First-principles data

* Li3Ba2SrBi3 (P63/mcm): r2SCAN+rVV10 net moment per formula unit 0.00 μB
* antiperovskite Mn3InN (Pm-3m): r2SCAN net moment per formula unit 10.44 μB
* NbW5 (Cmmm): r2SCAN net moment per formula unit 0.00 μB
* Sr2Co2O5 (C2): r2SCAN+U net moment per formula unit 0.00 μB